{"formula": "BaMg₅Ni₂", "sg": "Immm", "xc": "r2SCAN meta-GGA", "electronic DOS in a window of about ±0.2 eV centered on the Fermi energy [states/eV per atom]": 0.603}
{"formula": "Rh2IrO6", "sg": "P42/mnm", "xc": "r2SCAN meta-GGA", "Ir atomic magnetic moment μ(Ir) [μ_B]": 0.18}
{"formula": "Mo2O3", "sg": "R-3c", "xc": "Boltzmann equation in r2SCAN+U", "remark": "without scattering by spins", "r2SCAN+U Boltzmann-transport phonon thermal conductivity anisotropy factor (highest/lowest direction) at T = 300 K": 1.66, "lowest directional κ_L at 300 K (r2SCAN+U, phonon BTE) [W/(m K)]": 23.68, "average lattice thermal conductivity at 300 K (r2SCAN+U) [W/(m K)]": 28.9}
{"formula": "Pr(OH)3", "sg": "P63/m", "xc": "r2SCAN meta-GGA", "hole effective mass in the ab plane [m_e]": 2.5, "c-axis hole effective mass [m_e]": 0.73}